Task: estimate the DFT-r2SCAN result for tetragonal Ca2Rh4SnSb3 (space group P-4m2).
Answer: unscreened Drude plasma frequency ħω_p 3.73 eV, minimum Drude plasma frequency over polarization directions 2.64 eV, lowest plasmon energy ħω_pl 15.42 eV, plasmonic FOM (−Re ε/Im ε) at 633 nm 0.48, solar absorptance at zero transmittance 41 % and visible transmittance T_vis at a film thickness of 10 nm 41 %

Task: estimate the DFT-r2SCAN result for LaRh2P (space group Cmcm).
Answer: unscreened Drude plasma frequency ħω_p 3.25 eV, minimum Drude plasma frequency over polarization directions 2.75 eV, lowest plasmon energy ħω_pl 14.06 eV, solar absorptance at zero transmittance 48 %, visible transmittance T_vis at a film thickness of 10 nm 27 % and hyperbolic bandwidth 0.00 eV

Task: estimate the DFT-r2SCAN result for monoclinic Ag5ZnGa6 (space group C2/m).
Answer: unscreened Drude plasma frequency ħω_p 8.23 eV, minimum Drude plasma frequency over polarization directions 6.98 eV, lowest plasmon energy ħω_pl 11.51 eV, plasmonic FOM (−Re ε/Im ε) at 633 nm 1.5, solar absorptance at zero transmittance 16 % and visible transmittance T_vis at a film thickness of 10 nm 19 %

Q: What does r2SCAN+rVV10 give for orthorhombic In4GaBi2 (space group Cmmm)?
A: The unscreened Drude plasma frequency ħω_p is 7.22 eV, the minimum Drude plasma frequency over polarization directions is 6.55 eV, the lowest plasmon energy ħω_pl is 11.48 eV, the plasmonic FOM (−Re ε/Im ε) at 633 nm is 1.2, the solar absorptance at zero transmittance is 19 % and the visible transmittance T_vis at a film thickness of 10 nm is 17 %.

Q: What does r2SCAN+rVV10 give for monoclinic Ac4AuS7 (space group C2/m)?
A: The unscreened Drude plasma frequency ħω_p is 2.15 eV, the minimum Drude plasma frequency over polarization directions is 0.03 eV, the lowest plasmon energy ħω_pl is 1.40 eV, the threshold photon energy ħω_ib for interband absorption is 2.24 eV, the transparency bandwidth above the plasmon resonance is 0.84 eV and the solar absorptance at zero transmittance is 74 %.

Task: estimate the DFT-r2SCAN result for tetragonal SrPd4Ga2 (space group P42/mnm).
Answer: unscreened Drude plasma frequency ħω_p 4.55 eV, minimum Drude plasma frequency over polarization directions 4.06 eV, plasmonic FOM (−Re ε/Im ε) at 633 nm 0.37, solar absorptance at zero transmittance 37 %, visible transmittance T_vis at a film thickness of 10 nm 27 % and hyperbolic bandwidth 0.00 eV

Task: estimate the DFT-r2SCAN result for tetragonal CaNi4In6 (space group I-42m).
Answer: unscreened Drude plasma frequency ħω_p 2.35 eV, minimum Drude plasma frequency over polarization directions 2.23 eV, lowest plasmon energy ħω_pl 11.93 eV, solar absorptance at zero transmittance 44 %, visible transmittance T_vis at a film thickness of 10 nm 16 % and hyperbolic bandwidth 0.00 eV

Q: What does DFT-r2SCAN give for Ca2LaSi6 (space group P6/mmm)?
A: The unscreened Drude plasma frequency ħω_p is 5.13 eV, the minimum Drude plasma frequency over polarization directions is 3.28 eV, the lowest plasmon energy ħω_pl is 14.32 eV, the plasmonic FOM (−Re ε/Im ε) at 633 nm is 1.7, the solar absorptance at zero transmittance is 33 % and the visible transmittance T_vis at a film thickness of 10 nm is 50 %.

Task: estimate the DFT-r2SCAN result for orthorhombic GdPt (space group Pnma).
Answer: unscreened Drude plasma frequency ħω_p 3.72 eV, minimum Drude plasma frequency over polarization directions 3.37 eV, lowest plasmon energy ħω_pl 12.52 eV, solar absorptance at zero transmittance 47 %, visible transmittance T_vis at a film thickness of 10 nm 30 % and hyperbolic bandwidth 0.00 eV

Task: estimate the DFT-r2SCAN result for monoclinic Ti3Nb2Si4 (space group P21/c).
Answer: unscreened Drude plasma frequency ħω_p 1.97 eV, minimum Drude plasma frequency over polarization directions 1.92 eV, lowest plasmon energy ħω_pl 19.23 eV, plasmonic FOM (−Re ε/Im ε) at 633 nm 0.03, solar absorptance at zero transmittance 44 % and visible transmittance T_vis at a film thickness of 10 nm 27 %

Task: estimate the DFT-r2SCAN result for tetragonal Sc2RhGa (space group P4/mmm).
Answer: unscreened Drude plasma frequency ħω_p 4.98 eV, lowest plasmon energy ħω_pl 13.88 eV, plasmonic FOM (−Re ε/Im ε) at 633 nm 0.06, solar absorptance at zero transmittance 45 %, visible transmittance T_vis at a film thickness of 10 nm 33 % and hyperbolic bandwidth 0.00 eV

Task: estimate the DFT-r2SCAN result for tetragonal dinickel nitride (space group P4/mmm).
Answer: unscreened Drude plasma frequency ħω_p 5.00 eV, minimum Drude plasma frequency over polarization directions 4.43 eV, lowest plasmon energy ħω_pl 10.78 eV, solar absorptance at zero transmittance 43 %, visible transmittance T_vis at a film thickness of 10 nm 26 % and hyperbolic bandwidth 0.00 eV

Task: estimate the DFT-r2SCAN result for monoclinic Mg3AuIn (space group C2/m).
Answer: unscreened Drude plasma frequency ħω_p 6.08 eV, minimum Drude plasma frequency over polarization directions 5.05 eV, lowest plasmon energy ħω_pl 10.85 eV, plasmonic FOM (−Re ε/Im ε) at 633 nm 0.33, solar absorptance at zero transmittance 26 % and visible transmittance T_vis at a film thickness of 10 nm 15 %

Task: estimate the DFT-r2SCAN result for cubic Pu3PbH (space group Pm-3m).
Answer: unscreened Drude plasma frequency ħω_p 1.65 eV, lowest plasmon energy ħω_pl 12.10 eV, solar absorptance at zero transmittance 49 %, visible transmittance T_vis at a film thickness of 10 nm 25 % and average imaginary part of the interband relative permittivity (800–2500 nm) 24

Q: What does DFT-r2SCAN give for Sc3Ir2Ga (space group P4/mmm)?
A: The unscreened Drude plasma frequency ħω_p is 3.75 eV, the lowest plasmon energy ħω_pl is 13.96 eV, the plasmonic FOM (−Re ε/Im ε) at 633 nm is 0.25, the solar absorptance at zero transmittance is 43 %, the visible transmittance T_vis at a film thickness of 10 nm is 29 % and the hyperbolic bandwidth is 0.00 eV.

Task: estimate the DFT-r2SCAN result for tetragonal MgCu4Al8 (space group I4/mmm).
Answer: unscreened Drude plasma frequency ħω_p 5.14 eV, lowest plasmon energy ħω_pl 15.75 eV, plasmonic FOM (−Re ε/Im ε) at 633 nm 0.38, solar absorptance at zero transmittance 24 %, visible transmittance T_vis at a film thickness of 10 nm 8 % and hyperbolic bandwidth 0.00 eV

Task: estimate the DFT-r2SCAN result for orthorhombic Y3Ga4 (space group Cmcm).
Answer: unscreened Drude plasma frequency ħω_p 2.59 eV, minimum Drude plasma frequency over polarization directions 1.83 eV, lowest plasmon energy ħω_pl 13.79 eV, solar absorptance at zero transmittance 45 %, visible transmittance T_vis at a film thickness of 10 nm 32 % and hyperbolic bandwidth 0.00 eV

Task: estimate the DFT-r2SCAN result for tetragonal SrPdZnGa2 (space group I-4m2).
Answer: unscreened Drude plasma frequency ħω_p 5.47 eV, lowest plasmon energy ħω_pl 12.25 eV, plasmonic FOM (−Re ε/Im ε) at 633 nm 0.51, solar absorptance at zero transmittance 34 %, visible transmittance T_vis at a film thickness of 10 nm 31 % and hyperbolic bandwidth 0.00 eV

Task: estimate the DFT-r2SCAN result for tetragonal Sc3Mg2Al (space group P4/mmm).
Answer: unscreened Drude plasma frequency ħω_p 3.14 eV, minimum Drude plasma frequency over polarization directions 2.92 eV, lowest plasmon energy ħω_pl 12.75 eV, plasmonic FOM (−Re ε/Im ε) at 633 nm 0.20, solar absorptance at zero transmittance 41 % and visible transmittance T_vis at a film thickness of 10 nm 26 %

Task: estimate the DFT-r2SCAN result for rhombohedral ordered Ga0.4Al0.6 (space group R-3m).
Answer: unscreened Drude plasma frequency ħω_p 12.07 eV, minimum Drude plasma frequency over polarization directions 11.83 eV, lowest plasmon energy ħω_pl 14.88 eV, plasmonic FOM (−Re ε/Im ε) at 633 nm 2.8, solar absorptance at zero transmittance 7 % and visible transmittance T_vis at a film thickness of 10 nm 7 %

Task: estimate the DFT-r2SCAN result for monoclinic MgNi4Sn5 (space group C2/m).
Answer: unscreened Drude plasma frequency ħω_p 4.12 eV, minimum Drude plasma frequency over polarization directions 3.78 eV, lowest plasmon energy ħω_pl 14.61 eV, plasmonic FOM (−Re ε/Im ε) at 633 nm 0.30, solar absorptance at zero transmittance 38 % and visible transmittance T_vis at a film thickness of 10 nm 25 %

Task: estimate the DFT-r2SCAN result for tetragonal LaPdPO (space group P4/nmm).
Answer: unscreened Drude plasma frequency ħω_p 4.08 eV, minimum Drude plasma frequency over polarization directions 0.46 eV, lowest plasmon energy ħω_pl 1.68 eV, transparency bandwidth above the plasmon resonance 0.22 eV, solar absorptance at zero transmittance 57 % and visible transmittance T_vis at a film thickness of 10 nm 53 %

Q: What does DFT-r2SCAN give for tetragonal Hf2Ni3IrSi4 (space group P-4m2)?
A: The unscreened Drude plasma frequency ħω_p is 3.51 eV, the minimum Drude plasma frequency over polarization directions is 3.42 eV, the lowest plasmon energy ħω_pl is 20.29 eV, the solar absorptance at zero transmittance is 48 %, the visible transmittance T_vis at a film thickness of 10 nm is 23 % and the hyperbolic bandwidth is 0.00 eV.

Q: What does DFT-r2SCAN give for hexagonal La3Rh2In3Ge (space group P-62m)?
A: The unscreened Drude plasma frequency ħω_p is 2.80 eV, the minimum Drude plasma frequency over polarization directions is 2.63 eV, the lowest plasmon energy ħω_pl is 12.15 eV, the solar absorptance at zero transmittance is 44 %, the visible transmittance T_vis at a film thickness of 10 nm is 20 % and the hyperbolic bandwidth is 0.00 eV.